AuCu3-type LaPb$_{3}$ by r2SCAN => volume of the unit cell 121.1 Å³, number of formula units Z 1
orthorhombic TiTa (space group Imma, #74) by r2SCAN => volume of the unit cell (Z = 4) 140.2 Å³
KBiF6 (space group P42/mcm) by r2SCAN+rVV10 => volume of the unit cell 270.4 Å³, number of formula units Z 2, volume per atom 16.90 Å³
Al2 Cu2 S1 Se1 Te2 (space group C2) by PET-MAD-S 1.6+D3(BJ) (machine-learned potential) => volume of the unit cell 368.4 Å³, number of formula units Z 2
chalcopyrite CdSiAs$_{2}$ by PBEsol => volume of the unit cell 380.5 Å³, number of formula units Z 4
rhombohedral LiLuO$_{2}$ (space group R$\bar{3}$m, #166) by r2SCAN => volume of the unit cell (hexagonal axes, 12 atoms) 139.2 Å³
Pb5S3Te2 (space group R-3m) by PBEsol => volume of the unit cell (hexagonal axes) 854.3 Å³, number of formula units Z 3
orthorhombic LaInO$_{3}$ (space group Imma, #74) by PBEsol => volume of the unit cell 278.8 Å³, number of atoms in the cell 20, volume per atom 13.94 Å³
triclinic Li$_{3}$MgTaO$_{5}$ (space group P$\bar{1}$, #2) by r2SCAN => volume of the unit cell 187.4 Å³, number of atoms in the cell 20
tetragonal BeB$_{2}$S$_{4}$ (space group I$\bar{4}$, #82) by r2SCAN => volume of the unit cell 198.1 Å³, number of formula units Z 2, volume per atom 14.15 Å³
tetragonal Mg$_{4}$GeSe$_{5}$ (space group I4/m, #87) by MACE-MPA-0 (machine-learned potential) => volume of the unit cell (Z = 2) 428.9 Å³
tetragonal Ti$_{6}$Ru$_{2}$Zn$_{3}$Cd (space group I4mm, #107) by PBEsol => volume of the unit cell 364.4 Å³, number of atoms in the cell 24